{"compound": "lithium niobium oxide (LiNb13O33)", "space_group": "C2/m", "method": "r2SCAN", "m_e* (DOS) [mₑ]": 1.6, "effective density of states in the conduction band at 300 K [cm^-3]": 5e+19, "energy of the next conduction band above the lowest one [eV]": 0.08, "m_h* [mₑ]": 7.6, "hole DOS mass m_dh [mₑ]": 6.6, "N_v at 300 K [cm^-3]": 4.2e+20}
{"compound": "K2LiBO3", "space_group": "C2", "system": "holes", "method": "HSE06 + SOC", "remark": "The holes are so heavy that they may hop rather than move in bands, which the calculation assumes", "(S²σ/τ)_max at T = 300 K [×10¹⁰ W/(m K² s)]": 9.5, "(S²σ/τ)_max at T = 600 K [×10¹⁰ W/(m K² s)]": 8.6, "(S²σ/τ)_max at T = 900 K [×10¹⁰ W/(m K² s)]": 7.8}
{"compound": "NdOs2Si2", "space_group": "I4/mmm", "method": "r2SCAN", "unscreened free-carrier plasma energy ħω_p [eV]": 4.75, "lowest unscreened intraband plasma energy over electric-field directions [eV]": 4.07, "opaque-surface solar absorptance α_sol [%]": 49, "T_vis of a 10 nm film [%]": 41, "average imaginary part of the interband relative permittivity (800–2500 nm)": 22}
{"compound": "lead feldspar (PbAl2Si2O8)", "space_group": "C2/c", "method": "HSE06", "optical permittivity ε_opt": 2.79, "refractive index (RI)": 1.67, "birefringence": 0.022, "sub-gap reflectivity R": 0.063, "high-frequency polarizability α_∞ [Å³ per formula unit]": 16.0}